PET-MAD-S 1.6 (machine-learned potential) run on Ba5CuZn4 intermetallic [P4/mmm] finished: unit cell volume = 329.1 Å³, number of formula units Z = 1
r²SCAN run on potassium lutetium iron oxide (KLu2FeO6) [R-3] finished: conventional cell volume (hexagonal axes) = 409.9 Å³, number of atoms in the cell = 30
r2SCAN+rVV10 run on GdErH2I4 [P-6m2] finished: conventional cell volume = 211.4 Å³, number of atoms in the cell = 8
GGA-PBEsol run on TiMnPt2 intermetallic [P4/mmm] finished: cell volume = 56.79 Å³, number of atoms in the cell = 4
r2SCAN+SOC run on barium rhodium silicide (Ba2Rh2Si) [R-3m] finished: conventional cell volume (hexagonal axes, 15 atoms) = 455.8 Å³
DFT-LDA run on YScGe [I4/mmm] finished: conventional cell volume (12 atoms) = 260.2 Å³
HSE run on CdIn3AsTe4 [P1] finished: volume of the unit cell (9 atoms) = 310.1 Å³
r2SCAN+rVV10 run on CdTe [I4/mmm] finished: volume of the conventional unit cell (8 atoms) = 254.9 Å³
PET-MAD-S 1.6 (machine-learned potential) run on AlB2-type TiB2 [P6/mmm] finished: unit cell volume = 25.61 Å³, number of atoms in the cell = 3
GGA-PBE run on YCu [Pm-3m] finished: cell volume (2 atoms) = 41.94 Å³, volume per atom = 20.97 Å³
PET-OMat-S (machine-learned potential) run on Al3PAsSb [P3m1] finished: cell volume (Z = 1) = 148.0 Å³
GGA-PBEsol run on chalcopyrite AgAlS2 [I-42d] (remark: doubtful: two programs disagree under PBEsol) finished: cell volume (Z = 4) = 331.8 Å³
r²SCAN run on ThSb2 [P4/nmm] finished: unit cell volume (Z = 2) = 179.1 Å³
DFT-LDA run on SrCaZr2O6 [P4/mmm] finished: volume of the unit cell = 136.5 Å³, number of formula units Z = 1
PET-OMAD-S+D3(BJ) (machine-learned potential) run on Ca3Al3Sn2VO14 [P321] finished: unit-cell volume = 275.8 Å³, number of formula units Z = 1, volume per atom = 11.99 Å³
PET-MAD-S 1.6 (machine-learned potential) run on zirconium molybdenum selenide (ZrMoSe5) [I4mm] finished: volume of the conventional unit cell (Z = 2) = 575.4 Å³, volume per atom = 41.10 Å³